DFT results

hybrid DFT (HSE06) predicts that MgZnTe2 in Cm, #8 has a calculated minimum direct band gap of 2.53 eV, a calculated fundamental gap including spin–orbit effects of 2.24 eV and a calculated minimum direct band gap with spin-orbit coupling of 2.24 eV.